Calculated properties

Calculations on a Sc2Pt/InAs (001) Schottky junction with r²SCAN with HSE06 band edges (remark: this method failed its lab check) yield an electron barrier of -0.55 eV and a hole barrier of 0.80 eV.
With r²SCAN+rVV10 with HSE06 band edges, we obtain for a film of Au (111) on ZnO (10−10) an electron barrier of 0.68 eV. Experiment gives Au on ZnO a Schottky barrier for electrons of 0.645 eV (chemically cleaned, air-exposed, internal photoemission).
With r²SCAN with hybrid band edges, we obtain for amorphous Ca0.6Ga0.4O1.2 on monolayer MoS2 (remark: a learned potential made the glass; this method failed its lab check) an electron barrier of 2.631 eV and a hole barrier of 0.701 eV.
With r²SCAN with hybrid band edges, we obtain for the interface between amorphous Al2Zr2O7 and GaN (remark: a learned potential made the glass; this method failed a lab check: barrier for electrons) an electron barrier of 1.88 eV.